{"formula": "cubic Laves phase Pt2Ca", "xc": "r2SCAN", "r.m.s. band velocity at the Fermi level [×10⁶ m/s]": 0.49, "Allen–Dynes logarithmically averaged phonon energy [meV]": 11, "coupling-weighted RMS phonon energy [meV]": 13, "λ⟨(ħω)²⟩ [meV²]": 79, "energy below which phonons contribute 50% of the EPC constant λ [meV]": 9.9, "high-energy cut-off of the phonon spectrum [meV]": 28}
{"formula": "Pt4TaSe8Te2", "sg": "P3m1, trigonal", "xc": "PET-OMat-S (machine-learned potential)", "remark": "doubtful: it includes the strain energy of another functional's geometry", "enthalpy of formation [eV per atom]": -0.40}
{"formula": "BaMg2Ga2N4", "sg": "P4/m", "xc": "r2SCAN", "magnetic moment [μB per atom]": 0.00}
{"formula": "Sn2Au2Mg2La", "sg": "R-3m, rhombohedral", "xc": "r2SCAN", "B_0 [GPa]": 74}
{"formula": "Tl(OH)F2·H2O", "sg": "Cm, monoclinic", "xc": "r²SCAN+rVV10", "volume per atom [Å^3/atom]": 9.3}
{"formula": "scheelite VLuO4", "case": "+1.5% shear, axes [100] and [001]", "xc": "r2SCAN", "E(ε) − E(0) [meV per atom]": 0.495, "shear stress [GPa]": 0.934}
{"formula": "AgZn5", "sg": "F-43m", "xc": "RPA@r²SCAN", "structural energy difference relative to the P-62m form [meV per atom]": 87.99}
{"formula": "Mg2ScPd2", "sg": "C2/m", "case": "-0.8% uniaxial strain along [001]", "xc": "HSE06", "E(ε) − E(0) [meV per atom]": 0.177, "uniaxial stress σ (positive in tension) [GPa]": -0.283}
{"formula": "SnInLiCl6", "sg": "P-31c, trigonal", "xc": "HSE06", "computed smallest direct band-gap energy E_g,dir [eV]": 3.41, "computed fundamental gap including spin–orbit effects [eV]": 3.25, "computed min. direct gap (incl. SOC) [eV]": 3.34}
{"formula": "NiCo3", "sg": "P21/m, monoclinic", "xc": "r2SCAN", "single-crystal elastic constant C44 [GPa]": 102, "single-crystal elastic constant C55 [GPa]": 96.1, "single-crystal elastic constant C66 [GPa]": 94.0, "single-crystal elastic constant C15 [GPa]": -0.1, "single-crystal elastic constant C25 [GPa]": 4.1, "single-crystal elastic constant C35 [GPa]": 2.2}
{"formula": "Zr3N", "sg": "R-3c, rhombohedral", "xc": "r2SCAN", "volume per atom [Å^3/atom]": 18.2}
{"formula": "PtYSbO6", "sg": "P312, trigonal", "xc": "r²SCAN, quasi-harmonic to first order", "direction-averaged linear expansion coefficient α_L(300 K) computed with the r2SCAN functional [10⁻⁶/K]": 4.0, "linear thermal expansivity α averaged from 300 K to 1000 K using the r2SCAN meta-GGA [10⁻⁶/K]": 5.2, "average Grüneisen parameter at 300 K (r2SCAN)": 0.78, "thermal pressure coefficient αK_T at 300 K calculated with r²SCAN [MPa/K]": 1.86}